First-principles data

At the PBEsol+DMFT level, Fe9Zn2Cd [Cmmm] shows an electronic heat capacity coefficient γ of 148.8 mJ/(mol K²). At the PBEsol+DMFT level, V2Pt3S3Se7 [P3m1] shows an electronic heat capacity coefficient γ of 107.47 mJ/(mol K²). At the PBEsol+DMFT level, GaMn6ZrSi5 [P-6m2, hexagonal] shows an electronic heat capacity coefficient γ of 106.07 mJ/(mol K²). At the PBEsol+DMFT level, NiCo2Ru [Cm, monoclinic] (at a pressure of 16 GPa) shows an electronic heat capacity coefficient γ of 28.960 mJ/(mol K²). According to PBEsol+DMFT, In3Ni4 [I4/mmm, tetragonal] has an electronic heat capacity coefficient γ of 14.847 mJ/(mol K²). According to PBEsol+DMFT, NiSrGe3 [I4mm, tetragonal] has an electronic heat capacity coefficient γ of 4.600 mJ/(mol K²). According to PBEsol+DMFT, Pt4NiAl2Ge3 [Amm2] has an electronic heat capacity coefficient γ of 8.63 mJ/(mol K²). According to PBEsol+DMFT, CuNb2CS2 [P3m1, trigonal] (at a pressure of 7.5 GPa) has an electronic heat capacity coefficient γ of 3.954 mJ/(mol K²).